First-principles data

Pt₂Bi₃Te (P-3m1, No. 164) by r2SCAN+rVV10 -> interband part of Im ε(ω) at a photon energy of 0.5 eV 115, interband part of Im ε(ω) at a photon energy of 0.75 eV 58, interband part of Im ε(ω) at a photon energy of 1 eV 42, interband part of Im ε(ω) at a photon energy of 1.25 eV 29, interband part of Im ε(ω) at a photon energy of 1.5 eV 24, interband part of Im ε(ω) at a photon energy of 2 eV 20
rhombohedral germanium telluride, tellurium-site arsenic, in the growth regime where the defect forms most readily by r2SCAN+rVV10 with HSE06 band edges -> defect formation enthalpy with the Fermi energy at midgap 0.11 eV
K3Bi2PuS6 (C2/m) by HSE06 -> calculated minimum vertical gap between the valence and conduction bands 2.79 eV
claudetite (arsenic trioxide) (P2₁/c, No. 14) by HSE06 -> calculated bandgap energy 3.97 eV [experiment: band gap 4.0 eV (monoclinic)]
Y₄TlS₂ (Cmcm, No. 63) by r2SCAN -> G 40 GPa, elastic modulus (E) 102 GPa
NbCoP (Pnma, No. 62), (100) slab, 12.1-Å-thick slab by HSEsol -> DOS within ~0.2 eV of E_F 0.466 states/eV per atom
Ba₃SrAl₈ (R3m, No. 160) by r2SCAN -> interband part of Im ε(ω) at a photon energy of 3 eV 12, interband part of Im ε(ω) at a photon energy of 5 eV 4.6
monolayer BN stacked on monolayer InSe by HSE06 with r2SCAN's spin-orbit shift -> calculated bandgap of the bottom layer 2.39 eV, calculated bandgap of the top layer 5.65 eV
K2TiBr4F2 (C2/m) by r2SCAN+rVV10 -> energy above the ground-state hull 40 meV per atom, E_coh per atom 3.87 eV/atom, D_calc 3.56 g/cm³
Ba₃SnO (Imma, No. 74) by r2SCAN with spin–orbit coupling (remark: The undoped crystal's own electrons and holes change the coefficient by 10 μV/K or more up to 10¹⁹ per cm³ at 300 K, up to 10²⁰ at 600 K and up to 10²⁰ at 900 K, and the second set's often at heavier doping and lower temperature too. Those values hang on the gap, and on giving electrons and holes the same relaxation time. r2SCAN can close a real gap) -> Seebeck coefficient at zero doping and 300 K with 1/τ(E) ∝ DOS(E) 32 uV/K, Seebeck coefficient at zero doping and 600 K with 1/τ(E) ∝ DOS(E) 57 uV/K, Seebeck coefficient at zero doping and 900 K with 1/τ(E) ∝ DOS(E) 48 uV/K
InGa2 (Imma) by r2SCAN -> interband part of Im ε(ω) at a photon energy of 3 eV 8.0, interband part of Im ε(ω) at a photon energy of 5 eV 1.9
a-InGaZnO₄, indium-site lead, averaged over sites, Fermi level at the valence band maximum, referenced to fcc Pb and tetragonal In by r2SCAN (remark: the same calculation in HSE06 failed its lab check; a learned potential made the glass) -> defect formation energy E_f in the +1 charge state 1.10 eV, defect formation energy E_f in the 0 charge state 2.25 eV, defect formation energy E_f in the -1 charge state 3.21 eV
KNa₄CuO₂Se (P4/mmm, No. 123) by r2SCAN -> per-atom electron population of the occupied K(3p) states 5.9, band center ε_3p − E_VBM of occupied K states -13.18 eV, per-atom electron population of the occupied Cu(3d) states 9.5, band center ε_3d − E_VBM of occupied Cu states -1.50 eV, per-atom electron population of the occupied O(2p) states 5.3, band center ε_2p − E_VBM of occupied O states -2.45 eV
La₆RhIr₂Au (R3, No. 146) by r2SCAN -> D_calc 8.00 g/cm³
PtP₃ (Im-3, No. 204), spin-orbit: if heavy by Eliashberg theory (on r2SCAN's linear response, with PBEsol's spin-orbit correction) -> intrinsic coherence length ξ_0 36 nm, relative spread of the superconducting gap over the Fermi surface (r2SCAN, with any SOC correction) 34 %, λ⟨ω²⟩ (r2SCAN, with any SOC correction) 870 meV²
SrCoOSe (P6₃mc, No. 186), calculated at 300 K by r2SCAN -> lattice thermal conductivity κ_L of an individual 100 nm crystallite along the a axis 6.5 W/m-K, κ_L ∥ b (within one 100 nm grain) 6.5 W/m-K, lattice thermal conductivity along the c axis within a single 100 nm grain 3.1 W/m-K
Rb₂TlYCl₆ (P2₁/c, No. 14) by r2SCAN+rVV10 -> electron effective mass along b 0.70 m₀, electron effective mass at 2° from the a axis 1.1 m₀, electron mass 2° off the ab-plane normal 2.0 m₀
Ga(NH₃)₃F₃ (P2₁/c, No. 14) by r2SCAN+rVV10 -> electron effective mass at 9° from the a axis 0.51 m₀, effective electron mass m*_e (⊥ to that direction) 0.49 m₀
NaNd3GeS7 (P63) by r2SCAN (remark: 4f levels left out) -> energy above the ground-state hull 3 meV per atom, D_calc 4.67 g/cm³ [experiment: density 4.905 g/cm³ (hexagonal, single crystal, calculated from X-ray cell)]
NiPdCu4 (P4/mmm) by r2SCAN -> interband part of Im ε(ω) at a photon energy of 0.5 eV 40, interband part of Im ε(ω) at a photon energy of 0.75 eV 39, interband part of Im ε(ω) at a photon energy of 1 eV 33, interband part of Im ε(ω) at a photon energy of 1.25 eV 30, interband part of Im ε(ω) at a photon energy of 1.5 eV 26, interband part of Im ε(ω) at a photon energy of 2 eV 18
Pt3TiTeSe7 (Cm), sheet, 1 layer by TASK -> calculated bandgap energy 0.81 eV
Y₅RhAu₂ (Pbam, No. 55) by r2SCAN -> PDOS(E_F) of yttrium 4d orbitals per eV per atom of Y 0.92, PDOS(E_F) of rhodium 4d orbitals per eV per atom of Rh 0.11, PDOS(E_F) of gold 5d orbitals per eV per atom of Au 0.068
MgCdZn₂Te₄ (I-42m, No. 121), interstitial hydrogen atom, in the growth regime where the defect forms most readily by r2SCAN+rVV10 with HSE06 band edges -> defect formation enthalpy with the Fermi energy at midgap 1.97 eV
Ca₃Y₄S₈ (C2/m, No. 12) by r2SCAN -> interband part of Im ε(ω) at a photon energy of 0.5 eV 0.94, interband part of Im ε(ω) at a photon energy of 0.75 eV 1.6, interband part of Im ε(ω) at a photon energy of 1 eV 0.56, interband part of Im ε(ω) at a photon energy of 1.25 eV 0.55, interband part of Im ε(ω) at a photon energy of 1.5 eV 0.84, interband part of Im ε(ω) at a photon energy of 2 eV 0.41